Compound & Symmetry & System & Method & Remark & Result & measured \\
\hline
hexagonal CaAs & P-62m, No. 189 & hydrogen interstitial (H_{i}), in the growth that favours it most & r²SCAN+rVV10 with HSE06 band edges & - & formation energy with Fermi level in mid gap 0.67 eV & - \\
Pt6SnBi & P4/mmm & 119Sn Mössbauer spectrum & DFT-r2SCAN & - & isomer shift against CaSnO3 or SnO2 (Sn) 1.33 mm/s; quadrupole splitting (Sn) 0.26 mm/s; field gradient Vzz (Sn) -3.19 ×10²¹ V/m²; field gradient's asymmetry (Sn) 0.00 & - \\
monoclinic PdNa3As3 & C2/m, No. 12 & - & DFT-r2SCAN & - & states at the Fermi level per eV per atom of its element (Pd 4d) 0.44; states at the Fermi level per eV per atom of its element (As 4s) 0.019; states at the Fermi level per eV per atom of its element (As 4p) 0.49 & - \\
TaS5 & P21/m & holes & r²SCAN+SOC & The undoped crystal's own electrons and holes change the coefficient by 10 μV/K or more up to 10²¹ per cm³ at 300 K, up to 10²¹ at 600 K and up to 10²¹ at 900 K, and the second set's often at heavier doping and lower temperature too. Those values, of which some even have their sign reversed, hang on the overlap, and on giving electrons and holes the same relaxation time. r2SCAN can close a real gap. HSE06 gives these bands no gap & Seebeck coefficient at 300 K (doping 1e+18 per cm³) -6 μV/K; Seebeck coefficient at 300 K (doping 1e+19 per cm³) -6 μV/K; Seebeck coefficient at 300 K (doping 1e+21 per cm³) -9 μV/K & - \\
Sc4SiTe3 & I4/mmm & - & r²SCAN+rVV10 & - & density of states within about 0.4 eV of the Fermi level 0.448 states/eV per atom & - \\
Bi2Sb4Se3Te6 & Cm & sheet, 1 layer & HSE06+D3(BJ) & - & calculated smallest direct gap 1.302 eV; hole mass (harmonic mean over directions) 0.271 m_e & - \\
monoclinic Rh3BiTe5 & P2/m, No. 10 & - & DFT-r2SCAN & - & volume 24 Å³/atom & - \\
Li2RuCdH6 & Cm & - & DFT-r2SCAN & - & energy above hull 15 meV/atom; cohesive energy 2.73 eV/atom; density 2.89 g/cm³ & - \\
triclinic NiNa4O4 & P-1, No. 2 & - & r²SCAN+U & - & energy above competing phases 36 meV/atom & - \\
La7Ni3 & P63mc & - & DFT-r2SCAN & - & rms displacement along one axis at 0 K (La) 0.046 Å; rms displacement along one axis at 0 K (Ni) 0.059 Å & - \\
hexagonal WHf11Sc12N24 & P-6m2, No. 187 & - & DFT-r2SCAN & - & shear modulus 187 GPa; Young's modulus 450 GPa & - \\
hexagonal Zn4HfAg & P6/mmm, No. 191 & - & PET-OMAD-S (machine-learned potential) & without LO-TO splitting & highest zone-center phonon frequency 230 cm-1 & - \\
rhombohedral ordered Mg0.5Hg0.5Te & R3m, No. 160 & - & HSEsol & - & net magnetic moment 0.0 μB/atom & - \\
BeS(110) deposited on BAs(110) & - & - & r²SCAN+rVV10 with HSE06 band edges & - & valence offset (film less substrate) -2.59 eV; conduction offset (film less substrate) -0.265 eV & - \\
KMgIrCl6 & P312 & - & HSE06+BSE & - & energy of the lowest bright exciton 3.140 eV & - \\
TiNb2C3 & C2/m & spin-orbit: if heavy & r²SCAN with the coupling to phonons & - & Sommerfeld coefficient γ in r2SCAN, with any correction for spin-orbit coupling 7.55 mJ/(mol K²) & - \\
tetragonal Ge2W & I4/mmm, No. 139 & - & DFT-r2SCAN & - & resistivity from phonons at 300 K (in the basal plane) 33.13 μΩ cm; resistivity from phonons at 300 K (along c) 20.82 μΩ cm; electron-phonon coupling constant λ 0.203; electrons' mean free path at 300 K 15.33 nm & - \\
tetragonal Cu2LaO4 & I4_1/a, No. 88 & - & GW (G0W0 from r²SCAN) & - & quasiparticle weight at valence top 0.66; quasiparticle weight at conduction bottom 0.66 & - \\
sapphire (aluminum oxide) & - & fluorine–chlorine complex (FO–ClO) & DFT-HSE06 & shallow levels aren't counted & lowest stable charge -2 e & - \\
monoclinic PuPa2K3Te6 & C2/m, No. 12 & - & DFT-HSE06 & - & calculated band gap 0.0 eV & - \\
orthorhombic Zn3Pr2Ge6 & Cmcm, No. 63 & - & DFT-r2SCAN & - & formation energy -0.4 eV/atom & - \\
ThSi & Pnma & - & DFT-r2SCAN & - & superconducting gap 0.12 meV; gap spread 120 %; London penetration depth 85 nm; coherence length 450 nm; Sommerfeld coefficient with phonon enhancement 3.6 mJ/(K² mol of formula units); states of both spins at Fermi level 0.52 per eV per atom & - \\
orthorhombic ordered Cd0.25Zn0.75O & Pmn2_1, No. 31 & missing cadmium atom (VCd) & DFT-HSE06 & - & transition level above valence band (+2/+1) 0.40 eV; transition level below conduction band (+2/+1) 1.58 eV; transition level above valence band (+1/-1) 0.60 eV; transition level below conduction band (+1/-1) 1.39 eV; transition level above valence band (-1/-2) 1.07 eV; transition level below conduction band (-1/-2) 0.91 eV & - \\
amorphous Te-Ge-As (30 at.% Ge and 6 at.% As, balance Te) & - & - & r²SCAN+rVV10 & a learned potential made the glass; this method failed its lab check; its conductivities tend to be low & Allen-Feldman thermal conductivity (600 K) 0.135 W/(m K) & - \\
CuCdF4 & I4/mcm & - & DFT-r2SCAN & - & isochoric specific heat at 298 K 0.514 J/(g K) & - \\
triclinic C11H8Cl2CuN2O & P-1, No. 2 & - & r²SCAN+rVV10 & - & calculated band gap 1.4 eV & - \\
monoclinic InPtY4Ge4 & C2/m, No. 12 & - & DFT-r2SCAN & - & plasma frequency 2.07 eV; rms Fermi velocity 3.07 ×10⁵ m/s; resistivity times mean free path 38.7 ×10⁻¹⁶ Ω m²; lowest plasma frequency 1.97 eV; highest plasma frequency 2.22 eV; resistivity times mean free path along best axis 34.6 ×10⁻¹⁶ Ω m² & - \\
rhombohedral NiV3Ta2 & R-3m, No. 166 & - & DFT-r2SCAN & - & shear modulus 88.9 GPa; Young's modulus 235 GPa; Poisson ratio 0.32; density 11.1 g/cm³; hydrostatic bulk modulus 216 GPa; universal anisotropy index 0.08 & - \\
tetragonal SnSr2As2 & P4/mbm, No. 127 & - & r²SCAN+rVV10 & - & resistivity times mean free path along worst axis 26.8 ×10⁻¹⁶ Ω m² & - \\
monoclinic VOF2 (vanadyl difluoride) & C2, No. 5 & - & r²SCAN+U & - & shear modulus 43.0 GPa; Young's modulus 88.3 GPa; Poisson ratio 0.03; density 3.49 g/cm³; hydrostatic bulk modulus 25.0 GPa; universal anisotropy index 2.3 & VOF2 (phase not stated): density = 3.396 g/cm³ (293 K, pycnometry) \\
CoAuCu & P3m1 & +3% biaxial strain in the (11-20) plane, other dimensions held & PBEsol+DMFT & - & largest lasting moment of a d shell in the paramagnet 1.702 μB; largest instantaneous moment of a d shell 1.897 μB & - \\
monoclinic La3Ge3Br2 & C2/m, No. 12 & - & r²SCAN+rVV10 & - & elastic constant (C44) 49.6 GPa; elastic constant (C55) 33.1 GPa; elastic constant (C66) 31.5 GPa; elastic constant (C15) 7.0 GPa; elastic constant (C25) 2.2 GPa; elastic constant (C35) -5.7 GPa & - \\